Sc₃HfC₂S₂ (P3m1), P_S defect (next to 3 Hf and 3 Sc), 1 in 8 by r²SCAN -> density of states N(E) averaged over approximately EF ± 0.4 eV 0.214 states/eV per atom